DFT results

CaSnP2 in I-42d was studied in r²SCAN, where its unit cell volume equals 431.2 Å³ and its number of atoms in the cell equals 16.
Rb2K3InPb8 in R-3m was studied in r²SCAN, where its unit cell volume (hexagonal axes, Z = 3) equals 1643 Å³.